Simulation summary

At the HSE06 hybrid DFT level, KVS<sub>2</sub>O<sub>8</sub> in R-3 shows a calculated gap between the highest occupied and lowest unoccupied levels of 3.340 eV and a largest local magnetic moment (spin contribution) of 1.867 μB. At the GGA-PBEsol level, a neutral Ga interstitial in Ga6Ge5 in R-3c (44-atom cell) shows a calculated gap between the highest occupied and lowest unoccupied levels of 0.000 eV. At the HSE06 hybrid DFT level, O replacing F (O<sub>F</sub>) (site 3 of 3) in Ge<sub>2</sub>ZrF<sub>8</sub> in C2/m (1/32 substitution) shows a calculated gap between the highest occupied and lowest unoccupied levels of 2.426 eV, a net spin magnetic moment per cell of 1 μB and a largest local magnetic moment (spin contribution) of 0.207 μB. At the GW (G0W0@r2SCAN) level, a neutral Mg-on-Cd antisite (Mg<sub>Cd</sub>) in MgCd<sub>2</sub>SnO<sub>4</sub> in Amm2 (32-atom supercell) shows a calculated gap between the highest occupied and lowest unoccupied levels of 1.533 eV. At the HISS level, Zr<sub>2</sub>TiPdNi<sub>3</sub>As<sub>4</sub> in Pm shows a calculated gap between the highest occupied and lowest unoccupied levels of 0.000 eV. According to r2SCAN50, C replacing P (C<sub>P</sub>) in CaPS<sub>3</sub> in P2<sub>1</sub>/c (1/8 substitution) has a calculated gap between the highest occupied and lowest unoccupied levels of 4.492 eV, a net spin magnetic moment per cell of 1 μB and a largest local magnetic moment (spin contribution) of 0.334 μB. At the DSH level, Fe replacing Mo (Fe<sub>Mo</sub>) (site 3 of 3) in WMo<sub>3</sub>S<sub>6</sub>Te<sub>2</sub> in P3m1 (Fe doping level: 8.33%) (remark: doubtful: the moment doesn't fit the electron count, so bands are partly filled on this k-mesh) shows a calculated gap between the highest occupied and lowest unoccupied levels of 0.000 eV, a net spin magnetic moment per cell of 2.503 μB and a largest local magnetic moment (spin contribution) of 3.843 μB. At the DD-PBE0 level, a neutral vacancy on the Zn sublattice (V<sub>Zn</sub>) in CdZn<sub>2</sub>S<sub>3</sub> in Imm2 (30-atom supercell) shows a calculated gap between the highest occupied and lowest unoccupied levels of 0.000 eV.